Computed values

## Ni3Sn-type lanthanum trialuminide
LAK results
unit-cell volume (Z = 2): 183.0 Å³
volume per atom: 22.87 Å³

## TlGaTe2 [I4/mcm]
MS2 results
unit-cell volume (16 atoms): 476.5 Å³
volume per atom: 29.78 Å³